Simulation summary

| compound | space group | case | theory | remark | result | measured |
|---|---|---|---|---|---|---|
| Ta-Ni-Pt compound TaNi₂Pt₈ | C2/m | - | r²SCAN | - | Ta 5d PDOS at EF (states/eV/Ta atom) 0.62; Ni 3d PDOS at EF (states/eV/Ni atom) 1.31; Pt 5d PDOS at EF (states/eV/Pt atom) 0.73 | - |
| Sc-Cu-Ga compound ScCu₅Ga₇ | Imm2 | - | r²SCAN | - | single-crystal elastic constant C44 61.8 GPa; single-crystal elastic constant C55 64.6 GPa; single-crystal elastic constant C66 49.5 GPa | - |
| Ba3PdAu | Amm2 | - | r²SCAN | - | real part of the dielectric constant at a wavelength of 633 nm -2.7; imaginary relative permittivity (2nk) at 633 nm 9.0 | - |
| Ni-Pt-Zn compound NiPt₂Zn | Cmmm | - | r²SCAN | - | 3d-projected electron count per Ni site in the occupied bands 8.7; DOS-weighted average of E − EF over occupied Ni 3d states -1.82 eV; 5d-projected electron count per Pt site in the occupied bands 9.2; DOS-weighted average of E − EF over occupied Pt 5d states -3.44 eV; 3d-projected electron count per Zn site in the occupied bands 10; DOS-weighted average of E − EF over occupied Zn 3d states -7.30 eV | - |
| BaMgOPo | P63mc | - | r²SCAN | - | lowest ω_opt(Γ) (< 0 if imaginary) 38.32 1/cm | - |
| hafnium nickel germanide (Hf₆NiGe₂) | P-62m | - | r²SCAN | - | lowest ω_opt(Γ) (< 0 if imaginary) 97.62 1/cm | - |
| BaAs₂P | C2/m | (0 0 1) slab, 4.5 Å thick | PBEsol | - | VBM depth below vacuum 2.34 eV | - |
| indium telluride (In₂Te₃) | Cm | - | r²SCAN+rVV10 | elastically unstable | crystallographic density Dx 6.14 g/cm³ | In2Te3 (F-43m): density = 5.78 g/cm³ (300 K) |
| lithium lead cerium bromide (LiPbCeBr₆) | P-31c | - | r²SCAN+U | - | conduction-band density-of-states effective mass 20 m_0; conduction-band effective DOS at 300 K 2.2e+21 cm^-3; separation between the lowest conduction band and the next one of the same spin 0.00 eV; energy offset to the CBM of the other spin channel 0.78 eV; hole density-of-states effective mass 25 m_0; Nv at 300 K 3.2e+21 cm^-3 | - |
| Co₃Sn(PO₄)₄ | Pm | - | HSE06 | - | computed minimum direct energy gap 1.70 eV; computed E_gap with SO coupling 1.62 eV | - |
| C₆H₁₈Cl₄P₂Re | P2₁/c | - | r²SCAN+rVV10 shifted to the HSE06 gap | - | direct optical absorption onset E_onset at 1 μm⁻¹ 3.11 eV; computed offset of the absorption onset above the band gap 0.53 eV; direct optical absorption onset E_onset at 10 μm⁻¹ 3.16 eV; linear absorption coefficient (direct transitions, 589 nm) 0.00 per μm; limiting efficiency of a 0.5-micrometre-thick solar cell based on the direct absorption spectrum 1.8 % | - |
| mercury uranium iodide (HgUI₆) | P-1 | - | r²SCAN+rVV10 | - | magnetic moment per atom 0.25 μB per atom | - |
| ZrO₂/Ni₃In interface | - | - | r²SCAN with HSE06 band edges | a learned potential made the glass; doubtful | Schottky barrier height for holes 3.85 eV | - |
| palladium platinum fluoride (PdPt₂F₉) | C2 | - | r²SCAN and PBEsol+U | signs depend on the cell's orientation | piezoelectric constant e14 0.82 C/m²; piezoelectric constant e16 0.30 C/m²; piezoelectric constant e21 0.21 C/m²; piezoelectric constant e22 -0.04 C/m²; piezoelectric constant e23 -0.02 C/m²; piezoelectric constant e25 0.02 C/m² | - |
| Y-Pd-Zn compound YPd₃Zn₉ | C2/m | - | r²SCAN | - | mean atoms-in-molecules (AIM) charge on Y 1.73 e; mean atoms-in-molecules (AIM) charge on Pd -0.78 e; mean atoms-in-molecules (AIM) charge on Zn 0.07 e | - |
| amorphous Zr51Al37La12 oxide | - | - | r²SCAN | a learned potential made the glass | zero-frequency dielectric constant 17.765 | - |